Calculated properties

r2SCAN run on CoNi2Sn4 (space group C2/m) finished: magnetic moment per formula unit = 0.00 μB